With optB88-vdW, we obtain for Cr2Se2ClI in Pmm2, no. 25 a maximum local spin moment of 2.999 Bohr magnetons. With DFT (PBEsol), we obtain for a H-for-O substitution (H(O)) in WRb3O3F3 in R3, no. 146 (1/9 substitution) (remark: doubtful: two programs disagree under PBEsol) a maximum local spin moment of 0.382 Bohr magnetons. With optPBE-vdW, we obtain for PdCoSrO6 in P-31m, no. 162 (uniaxial strain ∥ [0001]: -2%) a maximum local spin moment of 1.109 Bohr magnetons. Experimentally, MnS2 (pyrite, Pa-3) has an ordered moment of 5 μB (for Mn). Calculations on MnS2 in R-3m, no. 166 with r2SCAN+rVV10 yield a maximum local spin moment of 3.108 Bohr magnetons.